First-principles data

When Ti2RuSi2 (Immm) is calculated with HSE06, the average DOS within approximately ±0.2 eV of the Fermi level is 0.489 states/eV per atom, the Voigt–Reuss–Hill shear modulus is 101.8 GPa, the isotropic Young's modulus in the Voigt–Reuss–Hill (VRH) scheme is 259.9 GPa, the Poisson's ratio ν_H in the Hill approximation is 0.276, the longitudinal wave velocity of the polycrystalline aggregate is 7.538 km s⁻¹ and the speed of sound (shear waves, polycrystal) is 4.190 km s⁻¹.

When Ni₂In intermetallic (Pnma) (+1.5% uniaxial deformation along [001], cell otherwise fixed) is calculated with r2SCAN, the average nearest-neighbor distance ⟨d_NN⟩ is 2.569 Å, the shortest In–neighbor distance in the first coordination shell is 2.551 Å and the longest In bond length in the first coordination shell is 3.029 Å.

We ran rev-vdW-DF2 on V2B (I4/mcm) (remark: doubtful: it includes the strain energy of another functional's geometry) and found that its enthalpy of formation is -0.55 eV per atom.

We ran PBEsol on Al₃In₃SbAs₅ (Cm) and found that its volume per atom is 26.9 Å3/atom.

When the VN (100)–1L-PbI₂ interface is calculated with r2SCAN+rVV10, the energy per unit area to separate the interface into unrelaxed slabs is 0.308 J/m^2, the interlayer spacing at the contact is 3.35 Å, the work function Φ of the contact is 3.79 eV and the vacuum level shift on adding the 2D layer is 0.0224 eV.

We ran r2SCAN on Zn substituting for Ga at the Al(001)/GaAs(001) interface, As-terminated (impurity sheet density 1.56×10¹⁴ cm⁻²) (remark: an idealized interface; this method failed its lab check on Si and Ge) and found that its electron barrier change due to interface doping, Φ_Bn(doped) − Φ_Bn(clean) is 0.44 eV.

When gallium tantalate (GaTaO₄) (Pbcn) is calculated with r2SCAN, the d_NN(Ta–O) is 1.91 Å and the d_NN(Ga–O) is 1.94 Å.

We ran r2SCAN on LaNiRhSnSb (P4/nmm) (remark: metallic, and in good metals electrons carry most of the heat) and found that its Pugh's ratio B/G is 2.95, its longitudinal wave velocity is 4.29 km s⁻¹, its shear wave velocity is 2.08 km s⁻¹, its v_m is 2.33 km s⁻¹, its Debye characteristic temperature is 252 K and its amorphous limit of the lattice thermal conductivity is 0.62 W/mK.

When Cu3Ag2Al2 (C2/m) is calculated with r2SCAN, the imaginary dielectric function ε_2 (interband only) at 0.5 eV is 71, the imaginary dielectric function ε_2 (interband only) at 0.75 eV is 28, the imaginary dielectric function ε_2 (interband only) at 1 eV is 21, the imaginary dielectric function ε_2 (interband only) at 1.25 eV is 10, the imaginary dielectric function ε_2 (interband only) at 1.5 eV is 11 and the imaginary dielectric function ε_2 (interband only) at 2 eV is 11.

We ran r2SCAN+U on SrCo₃(CO₃)₄ (R3) and found that its average on-site force constant of Sr is 144 N/m, its average on-site force constant of Co is 161 N/m, its average on-site force constant of C is 884 N/m and its average on-site force constant of O is 399 N/m.

When Fd-3m LaRh2(110) on F-43m InAs(110) is calculated with r2SCAN+rVV10 (remark: this method failed a lab check: work of separation), the interface separation energy is 2.17 J/m^2.

We ran r2SCAN on MgScAlTe4 (I-4) (-1% uniaxial strain along [110]) and found that its electron effective mass is 0.57 mₑ.

We ran r2SCAN on Sr₂PdAg intermetallic (P2₁/m) and found that its volume per atom is 29.3 Å3/atom.

When YRh2Ga2 (I4/mmm) is calculated with r2SCAN, the bulk modulus B_0 is 130 GPa.

When Ag₂Au₈Sn intermetallic (C2/m) is calculated with r2SCAN, the plasma energy ħω_p is 6.23 eV, the root-mean-square Fermi velocity is 9.99 ×10⁵ m/s, the resistivity–mean free path product (ρλ) is 13.4 ×10⁻¹⁶ Ω m², the smallest principal plasma frequency is 5.70 eV, the largest principal plasma frequency is 6.61 eV and the product of bulk resistivity and mean free path (ρ_0λ) along the optimal axis is 11.9 ×10⁻¹⁶ Ω m².

When Mo₄WAl intermetallic (C2/m) ((001) in-plane biaxial strain of +1%) is calculated with EAM (force field), the volume per atom is 16.1 Å3/atom.

When Ga3AlP4 (P-43m) is calculated with r2SCAN, the max. polar LO freq. is 457 1/cm.

We ran r2SCAN+rVV10 on acetonitrile (C₂H₃N) (Cmc2₁) and found that its constant-volume specific heat (Cv, 298 K) is 1.59 J/g·K.

When La3Co2Si2N3 (I4/mmm) is calculated with r2SCAN, the imaginary dielectric function ε_2 (interband only) at 3 eV is 7.7 and the imaginary dielectric function ε_2 (interband only) at 5 eV is 5.8.

When Ba₂Rh₂Sn₃ intermetallic (C2/m) is calculated with r2SCAN, the 5d-projected local density of states at the Fermi level per eV per barium atom is 0.34, the 4d-projected local density of states at the Fermi level per eV per rhodium atom is 0.51, the 5s-projected local density of states at the Fermi level per eV per tin atom is 0.034 and the 5p-projected local density of states at the Fermi level per eV per tin atom is 0.33.

When ordered Hg₀.₃₇₅Zn₀.₆₂₅S₀.₈₇₅Se₀.₁₂₅ (P3m1) is calculated with LDA, the direction-averaged hole mass m_h (harmonic mean) is 0.236 mₑ.

When Al₄CON₂ (I4̄2m) is calculated with r2SCAN, the root mean square atomic displacement (N, ∥ c, 298 K) is 0.061 Å and the √⟨u_⊥c²⟩ of N at 298 K is 0.061 Å.

In the lab, MoSe2 (P63/mmc) shows a cohesive energy of 4.55 eV per atom (heats of formation) and a density of 6.9 g/cm³. We ran r2SCAN+rVV10 on 2H-MoSe2 (P63/mmc) and found that its energy above hull (E_hull) is 0.0 meV per atom, its E_coh is 4.56 eV per atom and its theoretical density is 6.81 g/cm^3.

When CeLuO₃ (cerium lutetium oxide) (Pnma) is calculated with r2SCAN+U shifted to the HSE06 gap, the zero-frequency electronic refractive index is 1.96, the ε_∞ is 3.83, the index of refraction at 589 nm is 1.99, the Δn(λ → ∞) is 0.040, the 589 nm birefringence is 0.042 and the reciprocal dispersive power is 51.